First-principles data

In2SbP (P-4m2) by GGA-PBE → volume of the unit cell 124.9 Å³, number of formula units Z 1
InCl (Cmcm) by r²SCAN → unit-cell volume 236.1 Å³, number of atoms in the cell 8
MgLa2SnO6 (R-3) by PET-OMat-S (machine-learned potential) → volume of the conventional unit cell (hexagonal axes, 30 atoms) 398.3 Å³
Mg2Zn3TeS4 (R3m) by r²SCAN → unit cell volume (hexagonal axes) 676.5 Å³, number of formula units Z 3
CsLiSe (P4/nmm) by r²SCAN → unit cell volume (Z = 2) 175.0 Å³
Rb2LiYF6 (Fm-3m) by GGA-PBE → unit cell volume 658.0 Å³, number of atoms in the cell 40, volume per atom 16.45 Å³
SrLa2WO7 (P2_1/c) by r²SCAN → volume of the conventional unit cell (Z = 4) 626.6 Å³
Sc2GaTiO5 (Cm) by r²SCAN+U → unit cell volume (Z = 16) 1925 Å³, volume per atom 13.37 Å³
MgZrRuRh (F-43m) by LDA → cell volume (Z = 4) 245.6 Å³, volume per atom 15.35 Å³
YZnSn (P6_3/mmc) by PET-OMAD-S (machine-learned potential) → unit cell volume 130.8 Å³, number of formula units Z 2
Tm3CuGeS7 (P6_3) by r²SCAN → volume of the conventional unit cell (24 atoms) 477.1 Å³, volume per atom 19.88 Å³
Ga4AlPAs4 (R3m) by HSE06 → cell volume (hexagonal axes) 672.7 Å³, number of atoms in the cell 30, volume per atom 22.42 Å³
MgCuW2O8 (P2) by GGA-PBE → conventional cell volume 135.3 Å³, number of formula units Z 1
Sn3PbS2Se2 (C2/m) by MACE-MPA-0 (machine-learned potential) → unit cell volume 432.7 Å³, number of atoms in the cell 16
GaSiGe2 (P-1) by LDA → volume of the unit cell (Z = 2) 136.7 Å³, volume per atom 17.09 Å³
thortveitite-type Cd2V2O7 by r²SCAN → cell volume (22 atoms) 309.3 Å³
B2PS (P-3m1) by r²SCAN → unit-cell volume 105.4 Å³, number of atoms in the cell 8
SbSO3F (P2_1/m) by GGA-PBEsol (remark: doubtful) → volume of the conventional unit cell 204.3 Å³, number of formula units Z 2
In3Ga2AsSb4 (R3m) by LDA → volume of the unit cell (hexagonal axes) 904.2 Å³, number of formula units Z 3
NbV5 (Cmmm) by HSE12s (remark: doubtful: it relaxed to a cell whose proportions differ from the given one's by over 8%) → unit cell volume 166.5 Å³, number of formula units Z 2, volume per atom 13.88 Å³
MnSiO3 (R-3) by GGA-PBEsol → cell volume (hexagonal axes, 30 atoms) 281.6 Å³
TiTa5Sn2 (P-4m2) by r²SCAN → unit cell volume (Z = 1) 147.5 Å³
Ag2Au6Ga2Sb (Cm) by r²SCAN (remark: doubtful: it relaxed to a cell whose proportions differ from the given one's by over 8%) → conventional cell volume (Z = 2) 407.2 Å³
Sn2SiGe3 (I-4m2) by GGA-PBEsol → unit cell volume 311.2 Å³, number of formula units Z 2, volume per atom 25.93 Å³